Simulation summary

YPdAs (P63mc, No. 186) / PET-OMAD-S (machine-learned potential) / elastic constant C44: 45.26 GPa / ν_VRH: 0.310 / longitudinal sound velocity vl (polycrystalline): 4.585 km s⁻¹ / vt (polycrystal): 2.405 km s⁻¹ / elastic Debye temperature θD: 297.7 K
C4H12N2O8SeU (C2/m) / r²SCAN+rVV10 shifted to the HSE06 gap / direct absorption onset at α = 1 μm⁻¹: 4.47 eV / calculated offset of the absorption onset above the band gap: 0.07 eV / direct absorption onset at α = 10 μm⁻¹: 4.84 eV / coefficient of direct absorption for 589 nm light: 0.00 per μm / theoretical maximum power conversion efficiency of a 0.5 μm thick solar cell from direct absorption: 0.0 %
FrCsAgScCl6 (F-43m, No. 216) / r²SCAN+rVV10+SOC / calculated band-gap energy: 3.57 eV
AuGeAs (C2, No. 5) / HSE06 + SOC / σ/τ at zero doping and T = 300 K: 0.00030 ×10¹⁸ per Ω m s / σ/τ at zero doping and T = 600 K: 0.086 ×10¹⁸ per Ω m s / σ/τ at zero doping and T = 900 K: 0.82 ×10¹⁸ per Ω m s
Mg3Cd2ZnSe6 (P3m1, No. 156) / DFT-PBEsol / lowest ω_opt(Γ) (< 0 if imaginary): 24.57 cm⁻¹
NdOsO4 (Pna21) / DFT (r2SCAN) / net magnetisation without the 4f contribution: 0.00 μB per formula unit
Pd2Ag2Al (I4/mmm, No. 139), sheared by +3% between the [100] and [001] axes / DFT-PBEsol / lowest ω_opt(Γ) (< 0 if imaginary): 83.74 cm⁻¹
α-LaB3O6 (010) surface, 2 B termination above 2 O, from the bulk band edges / hybrid DFT (HSE06) / surface electron affinity (EA): 0.83 eV
MnZr4Te8 (C2/m, No. 12) / r²SCAN+rVV10 / mean Mn Bader volume: 13.3 Å3 / mean Zr Bader volume: 15.3 Å3 / mean Te Bader volume: 37.0 Å3
Nb3Pd (Cmmm, No. 65) / DFT (r2SCAN) / volumetric mass density: 9.35 g/cm^3 / energy relative to competing phases: 16 meV per atom / cohesive energy Ec: 6.02 eV/atom / electronic DOS g(EF): 0.80 per eV per atom
FeRuIr3 (C2/m, No. 12) / DFT (r2SCAN) / plasma energy ħω_p: 4.03 eV / rms Fermi velocity ⟨v_F²⟩^(1/2): 3.29 ×10⁵ m/s / λ × ρ0: 10.8 ×10⁻¹⁶ Ω m² / minimum plasma frequency: 2.41 eV / largest intraband plasma frequency: 5.81 eV / product of bulk resistivity and mean free path (ρ0λ) along the optimal axis: 5.69 ×10⁻¹⁶ Ω m²
TaMo7 (Cmmm, No. 65) / DFT (r2SCAN) / e-ph coupling constant: 0.317 / average distance an electron travels between collisions at room temperature: 16.03 nm